DFT results

DFT-r2SCAN predicts that B2 MgAu has a unit cell volume of 35.23 Å³, a number of formula units Z of 1 and a volume per atom of 17.61 Å³.

PET-OMat-S (machine-learned potential) gives WMo3 (space group P4/mmm, #123) a cell volume V of 63.54 Å³, a number of formula units Z of 1 and a volume per atom of 15.89 Å³.

DFT-r2SCAN gives BaSr2Al2N4 (space group Pnna) a volume of the conventional unit cell (Z = 4) of 591.1 Å³.

DFT-PBEsol gives CsHgTlCl6 (space group P312, #149) a volume of the conventional unit cell (Z = 1) of 309.5 Å³.

r2SCAN+rVV10 gives Y8GeSb4Se3 (space group R-3m, #166) a unit-cell volume (hexagonal axes) of 1288 Å³ and a number of atoms in the cell of 48.

DFT-PBEsol gives TiTaRe2Mo4 (space group R-3m) a unit cell volume (hexagonal axes) of 367.0 Å³ and a number of atoms in the cell of 24.

optB86b-vdW predicts that CuCdI3 (space group R-3m) has a cell volume V (hexagonal axes) of 960.3 Å³ and a number of formula units Z of 6.

DFT-PBE gives Ba8Sb2AsP (space group Amm2, #38) a volume of the unit cell of 992.9 Å³ and a number of formula units Z of 2.

DFT-r2SCAN gives Nb4Al (space group Fmmm, #69) a volume of the unit cell (Z = 4) of 351.0 Å³ and a volume per atom of 17.55 Å³.

rev-vdW-DF2 predicts that PoTeSe (space group Pmn21, #31) has a conventional cell volume (6 atoms) of 210.7 Å³.

HSE06+D3 gives YSI (space group R-3m, #166) a conventional cell volume (hexagonal axes, 18 atoms) of 534.6 Å³.

DFT-PBEsol predicts that K2TeBr4I2 (space group I4/m) has a conventional cell volume of 641.3 Å³, a number of formula units Z of 2 and a volume per atom of 35.63 Å³.

DFT-PBEsol predicts that HgMgSeTe (space group P4/mmm, #123) has a unit cell volume of 97.77 Å³ and a number of formula units Z of 1.

DFT-r2SCAN predicts that ThOs2B2 (space group Fddd, #70) has a unit cell volume (Z = 8) of 606.4 Å³ and a volume per atom of 15.16 Å³.

r2SCAN+D4 gives Zr3Te4 (space group P-3m1, #164) a volume of the conventional unit cell (7 atoms) of 187.5 Å³.

DFT-r2SCAN gives La4Cu2S3 (space group P-3m1, #164) a unit cell volume (9 atoms) of 217.4 Å³ and a volume per atom of 24.16 Å³.